{"compound": "Ag3PbSe4", "space_group": "I-42m", "method": "r2SCAN+rVV10", "unit-cell volume (Z = 2) [Å³]": 438.1}
{"compound": "SrSnBr₄", "space_group": "P4/nmm", "method": "MACE-MPA-0+D3(BJ) (machine-learned potential)", "cell volume (Z = 2) [Å³]": 384.2, "volume per atom [Å³]": 32.02}
{"compound": "ordered Si₀.₅Ge₀.₅", "space_group": "P3m1", "method": "WC", "unit cell volume [Å³]": 128.7, "number of atoms in the cell": 6}
{"compound": "NbTaMo₂", "space_group": "Fm3̄m", "method": "PET-MAD-S 1.6 (machine-learned potential)", "volume of the unit cell [Å³]": 268.9, "number of formula units Z": 4}